First-principles data

Ba2MgAl (Imm2) / r²SCAN / magnetic moment at the Al site -0.05 Bohr magnetons
Au4 Mn1 Zr1 (P4/mmm) / r²SCAN / magnetic moment at the Zr site -0.24 Bohr magnetons / magnetic moment at the Mn site 4.24 Bohr magnetons